Calculations on Ba3Al4Ge4 [Immm] with DFT-r2SCAN yield a total spin moment of 0.00 μB per formula unit.
Calculations on Li3TaSe4 [I-43m] with HSEsol yield a total magnetic moment per formula unit of 0.00 μ_B.
With AM05, we obtain for BaGaO6Ti2 [Cm] (remark: another spin order may be lower) a magnetic moment of 0.79 μB per formula unit.
With DFT-r2SCAN, we obtain for Ba4O16PtSn11 [Pm] a net moment of 0.00 μB/formula unit.
Calculations on CCuY [P4_2/mmc] with MS2 yield a total magnetic moment per formula unit of 0.00 μ_B.
Calculations on Ag2BeSiTe4 [I-42m] with r2SCANh yield a magnetic moment per formula unit of 0.00 μB.
Calculations on Be15Al4O21 [Cm] with PBE0 yield a net magnetic moment of 0.00 μB per formula unit.
With DFT-r2SCAN, we obtain for CaGd3N8Tb4 [R-3m] (remark: 4f moments left out; the magnetic order is undecided) a magnetic moment of 20.0 μB/formula unit.
Calculations on Mo15O48WY16 [P-1] with r2SCAN+U yield a total spin moment per formula unit of 0.00 μB.
Calculations on FMnO [Pmmn] with r2SCAN+rVV10 yield a magnetic moment per formula unit of 0.00 μB.
With DFT-r2SCAN, we obtain for Li2Cu3AlO6 [C2/m] a total spin moment per formula unit of 0.00 μB.
With DFT-HSE06, we obtain for F6MnTi [P-1] a net moment of 0.00 μB/formula unit.
With r2SCAN+U, we obtain for CuO4PdZn [Imma] a total magnetic moment of 0.00 μB per formula unit.
Calculations on Be11Ni2 [I-43m] with DFT-r2SCAN yield a magnetic moment of 0.00 μB per formula unit.
With DFT-r2SCAN, we obtain for AgScSe2 [I4_1/amd] a net magnetic moment of 0.00 μB/formula unit.
With DFT-r2SCAN, we obtain for MoO6Rh2 [P4_2/mnm] a magnetic moment per formula unit of 0.00 μB.